{"formula": "CuZnGe", "sg": "F-43m", "xc": "vdW-DF3-opt1", "frequency of the lowest Γ-point optical mode (negative values denote imaginary frequencies) [cm-1]": 146.0}
{"formula": "In2LaRbCl6", "sg": "R3, #146", "xc": "r2SCAN+rVV10 shifted to the HSE06 gap", "real part of the refractive index at 589 nm with the electric field perpendicular to c": 1.92, "real part of the refractive index for E ∥ c at 589 nm": 1.91}
{"formula": "Pd3NaGe2", "sg": "Imma, #74", "xc": "r2SCAN", "mean atomic volume [Å³ per atom]": 18}
{"formula": "cubic ZnTe", "case": "Li_Zn, growth conditions most conducive to defect formation", "xc": "r2SCAN+rVV10 with HSE06 band edges", "energy of defect formation with the Fermi level at the gap centre [eV]": -0.18}
{"formula": "HfSe2", "sg": "R-3m", "experimental value": "HfSe2 (CdI2 type, P-3m1): static permittivity 38.2 (in the basal plane, 298 K, from oscillator fit to reflectance, infrared reflectance)", "xc": "r2SCAN and r2SCAN+rVV10", "static dielectric constant": 33}
{"formula": "W3Nb/amorphous HfO2", "xc": "r2SCAN", "remark": "a learned potential made the glass", "vacuum WF of the gate electrode with the dielectric removed [eV]": 3.897, "unrelaxed work of adhesion [J m-2]": 2.970}
{"formula": "FeW3S4", "sg": "P-1, #2", "xc": "GAM", "remark": "doubtful: it includes the strain energy of another functional's geometry", "heat of formation [eV atom⁻¹]": 0.0}
{"formula": "Tl5AtCl4", "sg": "C2/m, #12", "xc": "r2SCAN+rVV10", "thallium 6s occupation number per atom": 1.9, "occupied Tl 6s band centre relative to the VBM [eV]": -3.82, "thallium 6p occupation number per atom": 0.8, "astatine 6p occupation number per atom": 5.1, "occupied At 6p band centre relative to the VBM [eV]": -1.18, "chlorine 3p occupation number per atom": 5.4}